Compound & Symmetry & System & Theory & Remark & Result \\
\hline
Ni$_{3}$Te$_{2}$ & R32 & - & r²SCAN & - & interband ε2 (3 eV) 6.4; interband ε2 (5 eV) 7.4 \\
NaCdZr$_{2}$F$_{11}$ & C2/m & - & r²SCAN & - & formation energy -3.6 eV/atom \\
HfO$_{2}$ & - & neutral O vacancy (on the site with bonds of Hf 2.03, Hf 2.14, Hf 2.14 Å), polar orthorhombic, q = 0 & RPA+ on r2SCAN's orbitals & this method missed its lab check & formation energy (against half a free O2 molecule) 6.88 eV \\
MgCN$_{2}$ & P6$_{3}$/mmc & Dy on the Mg site & r2SCAN with HSE06 band edges & further charges may be stable; 4f levels left out & transition level above valence band (+1/-1) 3.81 eV; transition level below conduction band (+1/-1) 1.16 eV \\
sapphire (Al$_{2}$O$_{3}$) & - & defect pair of the Al vacancy and F on the O site & r²SCAN & the host may rearrange around F_O–v_Al(+2); the host may rearrange around F_O–v_Al(+1) & transition level above valence band (+2/+1) -0.07 eV \\
Mg$_{4}$Pd$_{5}$Zn & P4/mmm & - & r²SCAN & - & interband ε2 (3 eV) 7.2; interband ε2 (5 eV) 4.6 \\
La2Pt5Si & Imm2 & - & r²SCAN & - & states at the Fermi level 0.25 per eV per atom \\
Ti$_{4}$Rh$_{3}$ & R$\bar{3}$ & - & r²SCAN & - & spin polarisation of the current, negative for the minority spin 0.00 %; lowest plasma frequency of any direction 2.61 eV; highest plasma frequency of any direction 3.36 eV; resistivity times mean free path 15.2 10⁻¹⁶ Ω m²; resistivity times mean free path, along the best axis 11.8 10⁻¹⁶ Ω m²; resistivity times mean free path, along the worst axis 17.9 10⁻¹⁶ Ω m² \\